We ran MACE-MPA-0 (machine-learned potential) on PdAuAgIn (R-3m) and found that its unit cell volume (hexagonal axes, 24 atoms) is 433.4 Å³.

When SrMg2Si2 (I4/mmm) is calculated with r²SCANh, the unit cell volume (10 atoms) is 224.8 Å³ and the volume per atom is 22.48 Å³.

When TaNi2Pt (I-4m2) is calculated with r²SCAN, the unit cell volume (Z = 2) is 106.3 Å³ and the volume per atom is 13.29 Å³.

When lead titanate (Amm2) is calculated with r²SCAN, the unit cell volume is 124.6 Å³, the number of atoms in the cell is 10 and the volume per atom is 12.46 Å³.

We ran GGA-PBEsol on fcc hafnium and found that its unit cell volume (4 atoms) is 86.57 Å³.

When magnesium metaborate (C2/c) is calculated with LDA, the unit cell volume (28 atoms) is 212.2 Å³.

When Fe3PbGe2 (P6/mmm) is calculated with PET-OMat-S (machine-learned potential), the unit cell volume (6 atoms) is 95.13 Å³ and the volume per atom is 15.85 Å³.

When Mn2AlGe (I4mm) is calculated with OFR2, the unit cell volume (8 atoms) is 105.6 Å³ and the volume per atom is 13.20 Å³.

When SrBiO2Cl (I4_1/amd) is calculated with r²SCAN, the unit cell volume (Z = 8) is 801.2 Å³.

We ran HSE on PZT 75/25 (R3m) and found that its unit cell volume (hexagonal axes) is 848.4 Å³ and its number of atoms in the cell is 60.

We ran HSE06+D3 on La3MoS6 (Pnnm) and found that its unit cell volume is 872.0 Å³ and its number of atoms in the cell is 40.

When α-SnS (Pnma) is calculated with GGA-PBEsol (remark: doubtful: it relaxed to a cell whose proportions differ from the given one's by over 8%), the unit cell volume (8 atoms) is 187.5 Å³.